Calculated properties

Within r2SCAN, Sc₂Ti₂ON₃ in R3̄m is found to have a net magnetization of 0.0 μB per atom. Hg₃TaOF₅ in P1 was studied in r²SCAN+D4, where its D_calc equals 8.27 g/cm^3 and its E_compound − E_competing phases equals -7 meV/atom. Within r²SCAN linear response, Monte Carlo, SrMnCl₅ in Pmmm is found to have a T_N (linear response) of 100 K. KCu₂Se₂ in I4/mmm was studied in r2SCAN, where its width of the transparency window above the lowest plasmon equals 0.42 eV, its bandwidth of hyperbolic dispersion equals 0.13 eV, its CIE 1976 a,b chroma equals 19, its color coordinate L* equals 50, its a* (CIE 1976 L*a*b*) equals -12 and its b* equals 15. Within r2SCAN, BiSF in P6₃/mmc is found to have a ΔEf of -1.4 eV/atom. Within r2SCAN, SrPdP in P6̄m2 is found to have a D_calc of 5.65 g/cm^3, an E_compound − E_competing phases of -49 meV/atom, an atomization energy per atom of 4.21 eV/atom and a DOS at the Fermi level of 0.40 per eV per atom. Within r²SCAN+rVV10, KLi2(OH)3 in Ama2 is found to have a volume per atom of 9 Å3/atom. Within PET-OMAD-S (machine-learned potential), Ta₂NbRu₃ in P4/mmm is found to have a min. optical phonon freq. at Γ (imag. as negative) of 66.44 cm^-1. TiWAl₆ in P4/mmm was studied in PW91, where its computed bandgap energy equals 0.0 eV. Within PW91, a sheet of WSeTe (remark: doubtful) is found to have a valence band maximum below the vacuum level of 4.7 eV. BaICl in P4/nmm was studied in r2SCAN, where its computed bandgap energy equals 4.1 eV. KSnF₅ in P6₃/mmc was studied in PBE, where its D_calc equals 1.67 g/cm^3, its E_compound − E_competing phases equals 50 meV/atom and its atomization energy per atom equals 3.96 eV/atom. Within PBEsol, MgGeO₂ in R3̄m is found to have a computed minimum direct band gap of 1.399 eV. Within r²SCAN+U, Ag3NiF6 in P21/c is found to have a ΔEf of -1.6 eV/atom. K₂HgTe₂ in Ibam was studied in PBE, where its ΔEf equals -0.8 eV/atom. Within MACE-MPA-0 (machine-learned potential), Pb₂SSe in P3m1 is found to have a bulk modulus B0 of 30 GPa.